First-principles data

We ran PET-OMat-S (machine-learned potential) on Ga2CdHf [P4/mmm] and found that its cell volume is 73.96 Å³ and its number of atoms in the cell is 4. We ran r2SCAN on BiMg2PO6 [Cmcm] and found that its unit cell volume is 492.2 Å³, its number of formula units Z is 4 and its volume per atom is 12.31 Å³. We ran r2SCAN on AgGaO2 [P3m1] and found that its volume of the unit cell (Z = 1) is 46.19 Å³. We ran r2SCAN on Ti3W2Zn [P4/mmm] and found that its conventional cell volume (Z = 1) is 94.92 Å³ and its volume per atom is 15.82 Å³. When GeSi5 [P3m1] is calculated with PBEsol, the unit cell volume is 123.3 Å³ and the number of formula units Z is 1. When LiIBr2 [R-3m] is calculated with r2SCAN, the cell volume (hexagonal axes, 12 atoms) is 378.2 Å³. When NbAu4 [I4/m] is calculated with PET-OMat-S (machine-learned potential), the cell volume V (10 atoms) is 178.1 Å³. When SrSeO4 (strontium selenate) [I4_1/a] is calculated with vdW-DF-cx, the unit-cell volume is 338.6 Å³ and the number of atoms in the cell is 24. We ran r2SCAN on Ru2BaGe2 [Fddd] and found that its unit cell volume is 864.6 Å³ and its number of atoms in the cell is 40. We ran HSE06 on Be2Sr2BaO3TeSe [R3] and found that its unit cell volume (hexagonal axes, 30 atoms) is 675.3 Å³. We ran r2SCAN+rVV10 on NiAs-type rhodium monotelluride and found that its unit-cell volume (Z = 2) is 79.12 Å³ and its volume per atom is 19.78 Å³. We ran r2SCAN on MnGe2SeTe2 [Immm] (remark: not the ground state) and found that its volume of the conventional unit cell (Z = 2) is 295.2 Å³. We ran HSE06 on TaAs (tantalum monoarsenide) [I4_1md] and found that its unit cell volume (8 atoms) is 137.4 Å³. When BaSnO3 (barium metastannate) [R-3c] is calculated with MACE-MPA-0 (machine-learned potential), the cell volume (hexagonal axes) is 439.5 Å³, the number of formula units Z is 6 and the volume per atom is 14.65 Å³. When Ce2Te7O17Cl2 [P2/c] is calculated with r2SCAN, the unit cell volume is 989.5 Å³ and the number of formula units Z is 2. We ran r2SCAN on VNa5O4F2 [Amm2] and found that its unit cell volume (Z = 2) is 325.7 Å³. We ran r2SCAN+rVV10 on PaLa2Cs3Se6 [C2/m] and found that its volume of the conventional unit cell is 832.6 Å³, its number of atoms in the cell is 24 and its volume per atom is 34.69 Å³. We ran r2SCAN on LiSbF6 (lithium antimony hexafluoride) [R-3] and found that its cell volume (hexagonal axes) is 305.3 Å³ and its number of formula units Z is 3. We ran AM05 on K3CsS2 [P-4m2] and found that its conventional cell volume (6 atoms) is 215.1 Å³. We ran r2SCAN+D3(BJ) on BiNiHf [Pmma] and found that its unit cell volume (6 atoms) is 129.9 Å³. We ran AM05 on CMn2 [P-3m1] and found that its cell volume V is 28.44 Å³ and its number of atoms in the cell is 3. When CsInBr3 [R-3] is calculated with MACE-MPA-0 (machine-learned potential), the unit-cell volume (hexagonal axes, 30 atoms) is 1207 Å³. When ferroelectric lithium metatantalate is calculated with PBE0, the volume of the conventional unit cell (hexagonal axes, 30 atoms) is 315.3 Å³ and the volume per atom is 10.51 Å³. We ran PET-OMAD-S (machine-learned potential) on ZnCu2GeTe4 [I-4] and found that its unit cell volume (Z = 2) is 428.1 Å³ and its volume per atom is 26.76 Å³. We ran r2SCAN on NiCoSrP2 [I-4m2] and found that its conventional cell volume (10 atoms) is 166.6 Å³. When Ni3Ti2Si4 [P-3m1] is calculated with MACE-MPA-0 (machine-learned potential), the cell volume (Z = 1) is 128.8 Å³ and the volume per atom is 14.31 Å³. When theta-tantalum(III) nitride is calculated with PBEsol, the unit-cell volume is 21.26 Å³ and the number of formula units Z is 1. When ZnBr2 [P-3m1] is calculated with r2SCAN+rVV10, the cell volume V is 74.76 Å³ and the number of atoms in the cell is 3. When CsRbPdH2 [Cmcm] is calculated with PBEsol, the unit cell volume (20 atoms) is 485.3 Å³. We ran HSE06 on In5P4Sb [Cm] and found that its conventional cell volume is 546.7 Å³ and its number of formula units Z is 2. We ran r2SCAN on NdRu2P2 [I4/mmm] and found that its cell volume V (10 atoms) is 165.9 Å³. When AuSr2P [R-3m] is calculated with PET-OMAD-S (machine-learned potential), the cell volume (hexagonal axes, Z = 3) is 361.3 Å³.